DFT results

## rhombohedral Co4FeGa3 [R-3m, no. 166]
GGA-PBEsol results
unit cell volume (hexagonal axes): 271.5 Å³
number of atoms in the cell: 24

## hexagonal cupric oxide [P6_3/mmc, no. 194]
LDA results
unit cell volume (12 atoms): 138.7 Å³
volume per atom: 11.56 Å³